Calculated properties

1. indium tantalate (No. 18): hybrid DFT (HSE06) energy relative to the P2/c order 71.68 meV/atom